Calculated properties

1. Ca2SiS4 in P21/m: DFT-PBEsol average electron effective mass 0.59 m_0
2. HoLaH2I4 in P-6m2: r²SCAN+rVV10 average electron effective mass 2.20 m_0
3. zero-dimensional perovskite SnCs4Br6: r²SCAN+rVV10 average electron effective mass 1.40 m_0
4. MgHgSe2 in Cm: r²SCAN+rVV10 average electron effective mass 0.12 m_0
5. C2H3N in P21/c, 6 GPa: rVV10 average electron effective mass 1.35 m_0
6. Sc2SnSe2Te2 in Imm2: GAM average electron effective mass 0.56 m_0
7. ZrPbAg2S2Se2 in C2: DFT (r2SCAN) average electron effective mass 0.62 m_0
8. ReSr2LiO6 in I4/m: DFT (r2SCAN) average electron effective mass 1.20 m_0